Q: What does r2SCAN + SOC give for CsNdTe2 (R-3m)?
A: The Sa (undoped, 600 K) is 52 μV/K, the Sa (undoped, 900 K) is -73 μV/K, the Seebeck coefficient along c at zero doping and T = 600 K is -809 μV/K and the Seebeck coefficient along c at zero doping and T = 900 K is -585 μV/K.

Q: What does r2SCAN + SOC give for AgScCr2O8·2H2O (P-1) (remark: The undoped crystal's own electrons and holes change the coefficient by 10 μV/K or more up to 10¹⁸ per cm³ at 900 K, and the second set's often at heavier doping and lower temperature too. Those values hang on the gap, and on giving electrons and holes the same relaxation time. r2SCAN usually makes a gap too narrow. HSE06 gives these bands a gap of 2.81 eV; The holes are so heavy that they may hop rather than move in bands, which the calculation assumes)?
A: The undoped thermopower at 900 K with ∇T along the direction of best electrical conduction is -906 μV/K, the undoped Seebeck coefficient along the second-best conducting direction at 900 K is -489 μV/K and the thermoelectric power of the undoped crystal along its least conducting principal axis at 900 K is -687 μV/K.